First-principles data

Q: What does PBEsol give for layered perovskite distrontium ruthenate (space group I4/mmm)?
A: The unit cell volume (14 atoms) is 186.1 Å³.

Task: estimate the PBEsol result for tin triphosphide (space group Pmm2).
Answer: conventional cell volume (Z = 1) 74.71 Å³ and volume per atom 18.68 Å³

Task: estimate the LDA result for SbF3 (space group Cmcm) (remark: doubtful: it relaxed to a cell whose proportions differ from the given one's by over 8%).
Answer: unit cell volume 209.0 Å³ and number of atoms in the cell 16

Task: estimate the r2SCAN+D3(BJ) result for Zr2PtSe3STe2 (space group Cm).
Answer: conventional cell volume 455.0 Å³, number of formula units Z 2 and volume per atom 25.28 Å³

Task: estimate the LAK result for lithium yttrium bismuth sulfide (Li2YBiS4) (space group C2/m).
Answer: unit cell volume 347.4 Å³ and number of atoms in the cell 16

Q: What does HSE06 give for Ti2NbAl5 intermetallic (space group Pmmm)?
A: The conventional cell volume is 127.3 Å³ and the number of atoms in the cell is 8.

Q: What does r2SCAN give for CaY2CrFe2C6 (space group Amm2)?
A: The unit cell volume (24 atoms) is 305.0 Å³ and the volume per atom is 12.71 Å³.

Task: estimate the PBEsol result for lithium hexafluorohafnate (space group P-31m).
Answer: volume of the conventional unit cell 97.81 Å³ and number of atoms in the cell 9

Task: estimate the HSE06 result for AgMn16Cr7O32 (space group P-1).
Answer: unit cell volume (56 atoms) 611.0 Å³ and volume per atom 10.91 Å³

Q: What does HSE06 give for barium calcium titanium oxide (BaCaTi2O6) (space group Amm2)?
A: The unit cell volume is 255.6 Å³ and the number of atoms in the cell is 20.

Q: What does PET-OMat-S (machine-learned potential) give for Pt2Cu4Al (space group R3m)?
A: The cell volume V (hexagonal axes, 21 atoms) is 284.9 Å³.

Q: What does r2SCAN give for Ca3MgHf3ZrO12 (space group R3)?
A: The cell volume (hexagonal axes) is 780.0 Å³, the number of atoms in the cell is 60 and the volume per atom is 13.00 Å³.

Task: estimate the PET-OMat-S (machine-learned potential) result for hafnium platinum telluride (Hf6PtTe2) (space group P-62m).
Answer: cell volume V (9 atoms) 192.7 Å³

Task: estimate the vdW-DF-C09 result for tausonite (strontium titanium oxide).
Answer: volume of the conventional unit cell (5 atoms) 59.37 Å³

Task: estimate the PET-OMAD-S (machine-learned potential) result for Lu2Zn17 intermetallic (space group R-3m).
Answer: cell volume (hexagonal axes, 57 atoms) 852.8 Å³

Q: What does MACE-MPA-0 (machine-learned potential) give for Y3LuNi16Cd4 intermetallic (space group P-43m)?
A: The unit-cell volume is 348.2 Å³ and the number of atoms in the cell is 24.

Q: What does PBE+D3(BJ) give for CsCl-type LiHg (space group Pm-3m)?
A: The unit-cell volume is 34.29 Å³ and the number of formula units Z is 1.

Q: What does PET-MAD-S 1.6+D3(BJ) (machine-learned potential) give for cubic strontium fluoride (space group Fm-3m)?
A: The cell volume V is 192.8 Å³, the number of atoms in the cell is 12 and the volume per atom is 16.06 Å³.

Task: estimate the r2SCAN+U result for Ba4Sr4PbFe4Hf2O16Br6 (space group P2/m).
Answer: cell volume (37 atoms) 685.2 Å³ and volume per atom 18.52 Å³

Q: What does PBEsol give for In2GaAlN4 (space group I-4)?
A: The unit cell volume is 207.8 Å³ and the number of formula units Z is 2.

Q: What does r2SCAN give for VCrGa intermetallic (space group C2/m)?
A: The cell volume (12 atoms) is 160.8 Å³.

Q: What does PET-OMat-S (machine-learned potential) give for CaMg2CdTe3Se (space group Fmm2)?
A: The unit cell volume is 886.5 Å³, the number of atoms in the cell is 32 and the volume per atom is 27.70 Å³.

Task: estimate the r2SCAN+SOC result for Cu2PdZn4 (space group I4/mmm).
Answer: unit-cell volume (Z = 2) 202.0 Å³

Q: What does r2SCAN give for La8Co3Zn2 intermetallic (space group P2/m)?
A: The volume of the unit cell is 381.0 Å³, the number of formula units Z is 1 and the volume per atom is 29.31 Å³.